| compound | space group | measured | theory | remark | result |
|---|---|---|---|---|---|
| glassy ZrLaON (23.4 at.% Zr, 15.6 at.% La, 42.7 at.% O and 18.3 at.% N) | - | - | r2SCAN+rVV10 | a learned potential made the glass | vibrational entropy at 300 K 2.67 k_B per atom; zero-point energy 60.3 meV atom⁻¹ |
| monoclinic Na2CeHfSe4 | P2/m | - | r2SCAN+rVV10 | - | energy above the convex hull 69 meV atom⁻¹; cohesive energy of the solid 4.66 eV/atom; electronic DOS g(E_F) 0.42 per eV per atom; bare linear specific-heat coefficient γ_b 7.84 mJ/(mol K²); crystal density 5.77 g/cm³; formation energy per atom including spin-orbit coupling -1.647 eV/atom |
| SrPd2Al3 | Cmcm | - | DFT-r2SCAN | - | energy above the convex hull 6 meV atom⁻¹; cohesive energy of the solid 4.21 eV/atom; electronic DOS g(E_F) 0.41 per eV per atom; bare linear specific-heat coefficient γ_b 5.82 mJ/(mol K²); crystal density 5.43 g/cm³ |
| Nd2NiMnO6 | P21/c | - | r2SCAN+U | - | S_vib(50 K) 12 J/(mol K); S_vib(100 K) 46 J/(mol K); S_vib(200 K) 126 J/(mol K); S_vib(298 K) 197 J/(mol K); S_vib(600 K) 349 J/(mol K); S_vib(1000 K) 471 J/(mol K) |
| Sr4SiSe2 | C2/m | - | PET-MAD, harmonic, at constant volume, on a structure that the potential relaxed and DFT didn't | - | harmonic phonon heat capacity at 298 K calculated with a machine-learned potential 169.4 J/(mol K) |
| orthorhombic Y2Pt3Zn5 | Cmc2_1 | - | DFT-r2SCAN | - | energy above the convex hull 43 meV atom⁻¹; cohesive energy of the solid 4.04 eV/atom; electronic DOS g(E_F) 0.40 per eV per atom; bare linear specific-heat coefficient γ_b 9.5 mJ/(mol K²); crystal density 10.16 g/cm³; formation energy per atom including spin-orbit coupling -0.756 eV/atom |
| orthorhombic SrCd2 | Imma | - | DFT-r2SCAN | - | energy above the convex hull 0.0 meV atom⁻¹; cohesive energy of the solid 1.69 eV/atom; electronic DOS g(E_F) 0.59 per eV per atom; bare linear specific-heat coefficient γ_b 4.20 mJ/(mol K²); crystal density 5.96 g/cm³ |
| YRhSb | F-43m | - | PBEsol+DMFT | - | electronic specific heat coefficient C_el/T 7.677 mJ/(mol K²) |
| TaVSiC3 | P3m1 | - | PBEsol+DMFT | - | electronic specific heat coefficient C_el/T 6.384 mJ/(mol K²) |
| GaSb | R-3m | GaSb (F-43m): Grüneisen parameter 0.75 (high-temperature value, thermal expansion), heat capacity 48.5 J/(mol K) (298.15 K); GaSb (zincblende, F-43m): linear thermal expansion coefficient 6.9 10⁻⁶/K (300 K), linear thermal expansion coefficient 6.7 10⁻⁶/K | PET-OMAD-S (machine-learned potential) | - | lowest optical phonon frequency at Γ (imaginary shown as negative) 31.21 cm-1; average linear CTE at 300 K 5.940 ppm/°C; linear thermal expansion coefficient perpendicular to the c axis at 300 K 15.06 ppm/°C; c-axis coefficient of thermal expansion (CTE) at 300 K -12.29 ppm/°C; macroscopic Grüneisen parameter at 300 K 0.598; constant-pressure heat capacity (Cp) at 300 K 47.94 J/(mol K) |
| monoclinic Mg4Ag3Ga4 | C2/m | - | DFT-r2SCAN | - | energy above the convex hull 36 meV atom⁻¹; cohesive energy of the solid 2.57 eV/atom; electronic DOS g(E_F) 0.29 per eV per atom; bare linear specific-heat coefficient γ_b 7.6 mJ/(mol K²); crystal density 5.83 g/cm³ |
| orthorhombic Sr2CoRuFe2Si4 | C222 | - | PBEsol+DMFT | - | electronic specific heat coefficient C_el/T 25.00 mJ/(mol K²) |